DFT results

Ti3GeO8 (C222) by r²SCAN -> Tr(κ_L)/3 at 300 K 13.40 W/m·K, average lattice thermal conductivity of the isotopically pure crystal at 300 K 13.50 W/m·K
Cd6TeSe5 (P31m) by GGA-PBEsol -> Tr(κ_L)/3 at 300 K 4.658 W/m·K, κ_L (⊥ c, 300 K) 4.536 W/m·K, c-axis component of the lattice thermal conductivity tensor at 300 K 4.903 W/m·K, average lattice thermal conductivity of the isotopically pure crystal at 300 K 4.713 W/m·K
barium zincate (Cmcm) by GGA-PBEsol -> Tr(κ_L)/3 at 300 K 4.169 W/m·K, average lattice thermal conductivity of the isotopically pure crystal at 300 K 4.191 W/m·K